First-principles data

DFT-r2SCAN predicts that Mg<sub>6</sub>La<sub>5</sub>Ca (Cmmm) has a formation energy of -0.11 eV/atom.

r2SCAN+rVV10 predicts that C11H12F6 (P-1) has a mean Bader basin volume (C) of 8.3 Å³, a mean Bader basin volume (H) of 6.3 Å³ and a mean Bader basin volume (F) of 15.0 Å³.

DFT-r2SCAN gives the 151Eu Mössbauer parameters of EuFe<sub>2</sub>P<sub>2</sub> (I4/mmm, no. 139) an isomer shift against EuF3 (Eu) of -10.1 mm/s, a quadrupole coupling (Eu) of -5.55 mm/s, a field gradient Vzz (Eu) of -4.42 ×10²¹ V/m² and a field gradient's asymmetry (Eu) of 0.29.

MACE-MPA-0 (machine-learned potential) gives Pt<sub>2</sub>GeSi (Pmc2<sub>1</sub>) a volume of 16.0 Å³/atom.

revTPSS predicts that Al5P2As2Sb (Imm2) has a calculated smallest direct gap of 1.052 eV.

r2SCAN shifted to the HSE06 gap predicts that Cs2NpO2(SO4)2 (P21/c) has an onset of direct absorption at 1 per μm of 4.04 eV, a calculated onset above band gap of 0.60 eV, an onset of direct absorption at 10 per μm of 4.26 eV, a direct absorption at 589 nm of 0.00 per μm and an efficiency of an ideal solar cell 0.5 μm thick by direct absorption of 0.5 %.

SevenNet-0 (machine-learned potential) gives Al<sub>12</sub>Rh<sub>3</sub>Ir (Imm2) a formation energy of -0.66 eV/atom.

DFT-r2SCAN gives IrRhNiV (Pmmm) a field gradient Vzz (V) of -1.51 ×10²¹ V/m², a field gradient's asymmetry (V) of 0.82, a quadrupole coupling size (V) of 1.90 MHz, a highest NQR line (V) of 0.377 MHz and a field gradient Vzz (Ni) of -0.87 ×10²¹ V/m².

r2SCAN+rVV10 gives amorphous Ti57Zr23Pb20 oxide (remark: a learned potential made the glass) a density of 5.37 g/cm³.

r2SCAN+rVV10 gives a neutral Ag vacancy (V<sub>Ag</sub>) in Ag<sub>2</sub>GeSe<sub>2</sub>S (Cmc2<sub>1</sub>) (Ag-rich) a unrelaxed formation energy of 0.85 eV.

r2SCAN+D4 gives SbTeCl (P3m1) a calculated widest gap near the Fermi level of 1.183 eV and a calculated gap between filled and empty levels of 1.183 eV.

DFT-r2SCAN predicts that akimotoite (MgSiO<sub>3</sub>) has a density of 3.81 g/cm³, an energy above competing phases of 111 meV/atom and a cohesive energy of 5.92 eV/atom. In experiments on it, the density is 3.81 g/cm³ (ilmenite).

DD-RSH-CAM with spin-orbit coupling gives Te<sub>2</sub>SeO<sub>7</sub> (Pmn2<sub>1</sub>) a calculated band gap of 5.80 eV.

DFT-r2SCAN gives SrAcB12 (Fm-3m) a unscreened plasma energy of free electrons of 4.25 eV, a lowest plasmon of 1.58 eV, a width of clear window above plasmon of 0.72 eV, a sunlight absorbed by an opaque piece of 57 %, a daylight through a 10 nm film of 82 % and a mean interband ε2 from 800 to 2500 nm of 4.3.

r2SCAN+rVV10 with HSE06 band edges gives a Ga vacancy (V<sub>Ga</sub>) in Ga<sub>2</sub>InTe<sub>3</sub> (C2/m) (site 4i at 0.24 0 0.29, in the growth that favours it most) (remark: further charges may be stable) a formation energy with Fermi level in mid gap of 0.63 eV.

r2SCAN + SOC predicts that AlHg<sub>2</sub>RbSe<sub>4</sub> (I222) has a valence spin splitting of 23 meV, a valence spin splitting coefficient α of 0.29 eV Å, a conduction spin splitting of 0.00 meV and a conduction spin splitting coefficient α of 0.10 eV Å.

r2SCAN+U predicts that Na3LiZnFeO6 (C2) has a nearest neighbours (Fe–O) of 1.83 Å, a nearest neighbours (Zn–O) of 2.00 Å, a nearest neighbours (Li–O) of 2.08 Å and a nearest neighbours (Na–O) of 2.25 Å.

DFT-HSE06 predicts that NaKRbH<sub>3</sub> (P2<sub>1</sub>/m) has a calculated least direct gap of 4.27 eV and a calculated band gap with spin-orbit coupling of 4.10 eV.

DFT-r2SCAN gives NbLaBa<sub>2</sub>O<sub>6</sub> (Fm-3m) a distance to the next valence band of 0.00 eV.

PET-OMAD-S (machine-learned potential) predicts that Ba2Mn2FeCoP4 (C222) (at 3 GPa) has a lowest optical phonon at the zone centre (negative if imaginary) of 97.58 cm⁻¹.

DFT-r2SCAN gives Ca<sub>8</sub>N<sub>4</sub>Se (F-43m) (remark: signs depend on the cell's orientation) a piezoelectric stress coefficient (e14) of -0.58 C/m².

r2SCAN+DMFT at 600 K, paramagnetic gives Ti<sub>2</sub>CrN<sub>3</sub> (Immm) (double counting: following, bands: r2scan, kelvin: 600) a paramagnet's gap by DMFT of 0.0 eV, a paramagnet's largest lasting local moment along one axis by DMFT of 1.40 μB and a largest instantaneous local moment along one axis by DMFT of 2.09 μB.

MACE-MPA-0+D3(BJ) (machine-learned potential) predicts that Na2ThBr6 (P-31m) has a lowest optical phonon at the zone centre (negative if imaginary) of 28.46 cm⁻¹.

DFT-r2SCAN predicts that AmRbFr<sub>2</sub>F<sub>6</sub> (R-3m) has a mean Bader basin volume (Fr) of 43.5 Å³, a mean Bader basin volume (Rb) of 24.9 Å³, a mean Bader basin volume (Am) of 18.2 Å³ and a mean Bader basin volume (F) of 18.6 Å³.